First-principles data

r²SCAN+rVV10 gives C9H4Ag2N2O3 (space group #15) a ρ_calc of 2.66 g/cc.
DFT-r2SCAN gives Zr8W (space group #139) a ρ_calc of 7.592 g/cc, a ⟨d_NN⟩ of 2.969 Å, a lattice parameter a of 10.84 Å, a c of 3.404 Å and an average W-site bond length (8 nearest neighbors) of 2.887 Å.